DFT results

With optB86b-vdW, we obtain for CeOs4P12 (Im-3) a magnetization M of 0.00 μB per atom.
With DFT-r2SCAN, we obtain for MnCoAl2 (P4/mmm) a magnetization M of 0.50 μB per atom.
Calculations on PbC2NH8I2Br (P1) with DFT-r2SCAN yield a magnetization M of 0.00 μB per atom.
Calculations on Zn2SeS (R3m) with DFT-r2SCAN yield a magnetization M of 0.00 μB per atom.
With r2SCAN+U+rVV10, we obtain for triclinic CoSb2S2O4F12 (P-1) a magnetization M of 0.14 μB per atom.
Calculations on tetragonal Mn6CoIr (I4/mmm) with DFT-r2SCAN yield a magnetization M of 1.00 μB per atom.
With DFT-r2SCAN, we obtain for monoclinic Ca3CoGa3 (C2/m) a magnetization M of 0.00 μB per atom.
Calculations on monoclinic Sr3CaIr2O9 (P21/c) with DFT-r2SCAN yield a magnetization M of 0.27 μB per atom.